Computed values

We ran HSE06 on Li3PuTi2S6 [C2/m] and found that its computed band gap is 0.90 eV.
When Zr8Cu2AsP [P4/m, No. 83] is calculated with r2SCAN, the computed band gap is 0.00 eV.
When Sr3MgPdO6 [R-3c, No. 167] is calculated with HSE06, the computed band gap is 4.01 eV.
When Ga5PN2Sb2 [R3m] is calculated with WC, the computed band gap is 0.00 eV.
When K2AuSb [Cmcm, No. 63] is calculated with HSE06 with spin-orbit coupling, the computed band gap is 1.38 eV.
When PrZn2 [Imma, No. 74] is calculated with r2SCAN (remark: 4f levels left out), the computed band gap is 0.00 eV.
We ran r2SCAN on Na3Tl [I4/mmm, No. 139] and found that its computed band gap is 0.00 eV.
When Ba4Ge5Si2 [P2/m, No. 10] is calculated with r2SCAN, the computed band gap is 0.00 eV.